Computed values

| compound | symmetry | theory | estimated energy of the trivalent cerium 5d state below the bottom of the conduction band [eV] |
|---|---|---|---|
| monoclinic BaHCl3 | P21/c | r²SCAN+U, at the ground state's structure | 2.43 |